Co3Ni [Pm-3m]; N12; conventional cell volume 41.74 Å³; number of formula units Z 1; volume per atom 10.44 Å³
SrPaNbO6 [P-31c]; r2SCAN; conventional cell volume 282.2 Å³; number of formula units Z 2
MgGeN2 [R-3m]; PBEsol; conventional cell volume (hexagonal axes) 113.7 Å³; number of formula units Z 3
Mn2VGa [Fm-3m]; r2SCAN; conventional cell volume 221.6 Å³; number of formula units Z 4
YNaSSe [Cmmm]; LDA; conventional cell volume (Z = 4) 360.4 Å³; volume per atom 22.53 Å³
CaSi2 (calcium disilicide) [P4132]; MACE-MPA-0 (machine-learned potential); conventional cell volume (Z = 4) 256.3 Å³
BaSrHf2O6 [P4/mmm]; PBE; conventional cell volume (10 atoms) 144.8 Å³; volume per atom 14.48 Å³
LaYSc2Se4 [P2/m]; r2SCAN; conventional cell volume 185.5 Å³; number of atoms in the cell 8
Yb2PdIr3 [R-3m]; r2SCAN (remark: doubtful: two programs disagree under PBEsol); conventional cell volume (hexagonal axes) 314.6 Å³; number of formula units Z 3
SiAs [P63/mmc]; r2SCAN; conventional cell volume 191.6 Å³; number of formula units Z 4; volume per atom 23.95 Å³
Ta2Ru2NiCo3 [C2/m]; PET-OMat-S (machine-learned potential); conventional cell volume (Z = 2) 210.1 Å³; volume per atom 13.13 Å³
Y3MnC4 [Immm]; r2SCAN; conventional cell volume 224.5 Å³; number of atoms in the cell 16
FeCoNi3 [R3m]; PET-OMat-S (machine-learned potential); conventional cell volume (hexagonal axes, Z = 3) 164.2 Å³
InGaCuO4 [R3m]; SevenNet-l3i5 (machine-learned potential); conventional cell volume (hexagonal axes) 251.3 Å³; number of formula units Z 3
ScPtAu2 [P4/mmm]; r2SCAN; conventional cell volume (4 atoms) 68.97 Å³
Ca3CuIn3Si2 [P-62m]; r2SCAN; conventional cell volume (9 atoms) 201.9 Å³